Within r²SCAN+rVV10, monoclinic C10H7BF2 (P21/c, #14) is found to have an electron effective mass along c of 4.7 m0. monoclinic MnH2C6O4S (C2/c, #15) was studied in r²SCAN+rVV10, where its effective mass of electrons along the ab-plane normal equals 4.5 m0, its electron m* (∥ b) equals 9.4 m0 and its electron effective mass along the a axis equals 12 m0. Within r2SCAN, orthorhombic H8 Li2 Mg3 (Cmce, #64) is found to have an electron effective mass along the a axis of 0.40 m0, an electron effective mass along c of 0.43 m0 and an electron m* (∥ b) of 1.6 m0. CuScSnSeS2 (Cmcm) was studied in r2SCAN, where its electron effective mass along the a axis equals 0.42 m0, its electron m* (∥ b) equals 0.61 m0 and its electron effective mass along c equals 0.73 m0. tetragonal H2 Na1 Rb1 S2 (I4/m, #87) was studied in r2SCAN, where its mn* parallel to the (001) plane equals 0.39 m0 and its electron effective mass along c equals 0.37 m0. trigonal Cl6 K1 Ni1 Tl1 (P-31c, #163) was studied in r²SCAN+U+rVV10, where its mn* parallel to the (001) plane equals 1.5 m0 and its electron effective mass along c equals 3.8 m0. Within r²SCAN+rVV10, triclinic antimony triazide (P-1, #2) is found to have an effective electron mass at 5° to the c direction of 0.63 m0, a CB effective mass me* at 8° from the a* direction of 2.9 m0 and an electron effective mass m* along a direction tilted 2° from the reciprocal axis b* of 16 m0. Within r²SCAN+U, monoclinic ferrous pyrophosphate (P21/c, #14) is found to have a CB effective mass me* at 16° from the a* direction of 12 m0, an effective electron mass at 16° to the c direction of 19 m0 and an electron m* (∥ b) of 21 m0. MnP2O7 (P21/c) was studied in r²SCAN+U, where its electron effective mass along c equals 0.57 m0, its electron m* (∥ b) equals 0.80 m0 and its effective electron mass along a* equals 50 m0. Within r²SCAN+U, orthorhombic Bi2 Fe2 O9 Pb1 Ti1 (Cmm2, #35) is found to have an electron effective mass along the a axis of 0.73 m0, an electron effective mass along c of 0.93 m0 and an electron m* (∥ b) of 1.1 m0. Sr3Co2NbO9 (C2) was studied in r²SCAN+U, where its effective mass of electrons at an angle of 4° to [10−1] equals 0.40 m0, its electron m* (∥ b) equals 4.8 m0 and its effective mass of electrons at an angle of 24° to [101] equals 7.0 m0. triclinic C28H28MnN6O12 (P-1, #2) was studied in r²SCAN+rVV10, where its effective electron mass at 19° to the ab-plane normal equals 3.6 m0 and its electron effective mass me* at 17° from a equals 8.5 m0.